First-principles data

ZnRu5Ta4 (P4/mmm, no. 123) was studied in PET-OMat-S (machine-learned potential), where its formation energy equals -0.35 eV per atom.
Nb3B2 (P4/mbm) was studied in DFT (LDA) (remark: doubtful: it includes the strain energy of another functional's geometry), where its formation energy equals -0.68 eV per atom.